compound; symmetry; case; theory; phonon-limited basal-plane resistivity at room temperature [uOhm cm]; e-ph resistivity at room temperature (I ∥ c) [uOhm cm]; electron-phonon coupling constant λ; conduction-electron mean free path at room temperature [nm]
CoRuLaAs2; I-4m2, No. 119; cell parameters taken from SrRuCoAs2; r²SCAN; 46.33; 30.69; 0.412; 4.892
CaSc2Au3; P4/mmm; -; r²SCAN; 18.29; 44.91; 0.454; 5.948